First-principles data

double perovskite TaFeCa<sub>2</sub>O<sub>6</sub> by HSE06 -> electronic dielectric constant 4.52, index of refraction (n) 2.13, optical anisotropy Δn 0.014, sub-bandgap reflectance 0.130, electronic polarizability 15.1 Å³ per formula unit
BeCdGe2P4 (I-4) by r²SCAN -> crystal density 4.077 g cm⁻³, mean NN distance 2.284 angstrom, unit-cell parameter a 5.443 angstrom, cell length c 10.74 angstrom, mean bond length between the Ge site and its 4 nearest neighbours 2.341 angstrom